According to HSE06 hybrid DFT, the point defect Vac_Mg in rhombohedral BaMg₃C₄O₁₂ in R32 has a transition level above valence band (-1/-2) of 1.35 eV and a transition level below conduction band (-1/-2) of 5.47 eV.
At the HSE06 hybrid DFT level, the La_Zr–Mg_Hf complex in ordered Hf₀.₅Zr₀.₅O₂ in Pc (ordered mixed crystal) (remark: the host may rearrange around La_Zr–Mg_Hf(+2); the host may rearrange around La_Zr–Mg_Hf(+1)) shows a transition level above valence band (+2/+1) of 0.45 eV and a transition level below conduction band (+2/+1) of 5.13 eV.
At the HSE06 hybrid DFT level, the point defect Vac_N in triclinic Al₁₇O₂₁N₃ in P1 (site 1a: 0.86 0.09 0.84) (remark: further charges may be stable) shows a transition level above valence band (0/-1) of 5.57 eV and a transition level below conduction band (0/-1) of 0.29 eV.
At the r²SCAN+rVV10 with HSE06 band edges level, C on Sb's site in HgGa4Sb4Te in R3m (site 3a at 0 0 0.85) shows a transition level above valence band (0/-1) of 0.02 eV and a transition level below conduction band (0/-1) of 0.55 eV.
According to HSE06 hybrid DFT, the point defect Nᵢ in orthorhombic trizirconium tetranitride (remark: further charges may be stable) has a transition level above valence band (+3/+1) of 0.48 eV, a transition level below conduction band (+3/+1) of 1.51 eV, a transition level above valence band (+1/-1) of 1.10 eV, a transition level below conduction band (+1/-1) of 0.88 eV, a transition level above valence band (-1/-3) of 1.88 eV and a transition level below conduction band (-1/-3) of 0.11 eV.
According to DD-RSH-CAM, the point defect Hᵢ in orthorhombic SnPtSe in Pca2₁ has a transition level above valence band (+1/0) of 0.46 eV and a transition level below conduction band (+1/0) of 0.00 eV.
At the r²SCAN with HSE06 band edges level, C on O's site in Al4CO4 in Cmc21 (site 4a at 0 0.2 0.84) shows a transition level above valence band (-1/-2) of 4.57 eV and a transition level below conduction band (-1/-2) of 0.61 eV.
According to r²SCAN+rVV10 with HSE06 band edges, the point defect Vac_N in triclinic C₇H₇NO₆Sr in P-1 has a transition level above valence band (0/-1) of 2.89 eV and a transition level below conduction band (0/-1) of 1.87 eV.
At the r²SCAN with HSE06 band edges level, the point defect As_O in tetragonal ZnYAsO in P4/nmm shows a transition level above valence band (+1/0) of 0.83 eV, a transition level below conduction band (+1/0) of 0.97 eV, a transition level above valence band (0/-1) of 1.13 eV and a transition level below conduction band (0/-1) of 0.66 eV.
At the HSE06 hybrid DFT level, the point defect F_Te in tetragonal ordered Mg₀.₅Zn₀.₅Te in I-42d shows a transition level above valence band (+1/-1) of 1.81 eV and a transition level below conduction band (+1/-1) of 0.98 eV.
At the r²SCAN+rVV10 with HSE06 band edges level, the point defect Vac_I in triclinic TaTe₄I in P-1 shows a transition level above valence band (+1/0) of 0.66 eV and a transition level below conduction band (+1/0) of 0.02 eV.
At the r²SCAN with HSE06 band edges level, Ca on Zr's site in CaZrSi2O7 in C2 shows a transition level above valence band (-1/-2) of 2.29 eV and a transition level below conduction band (-1/-2) of 4.30 eV.
At the HSE06 hybrid DFT level, the point defect Sr_Cu in orthorhombic ScCuSrS₃ in Cmcm shows a transition level above valence band (+1/0) of 1.85 eV and a transition level below conduction band (+1/0) of 0.04 eV.
According to r²SCAN with HSE06 band edges, the point defect Cl_O in tetragonal BaMo₄O₁₆P₂ in I-42m (Wyckoff site 8i, x = 0.14, y = 0.14, z = 0.22) (remark: further charges may be stable) has a transition level above valence band (+1/0) of 1.19 eV, a transition level below conduction band (+1/0) of 2.02 eV, a transition level above valence band (0/-1) of 2.17 eV and a transition level below conduction band (0/-1) of 1.05 eV.
At the HSE06 hybrid DFT level, the point defect Vac_Ga in orthorhombic GaCdON in Pca2₁ shows a transition level above valence band (+3/+1) of 1.17 eV, a transition level below conduction band (+3/+1) of 0.49 eV, a transition level above valence band (+1/0) of 1.63 eV and a transition level below conduction band (+1/0) of 0.02 eV.
According to r²SCAN+rVV10 with HSE06 band edges, O vacancy in C6H2PO2F5 in P21 (site 2a at 0.26 0.17 0.03) has a transition level above valence band (+1/0) of 0.51 eV and a transition level below conduction band (+1/0) of 4.53 eV.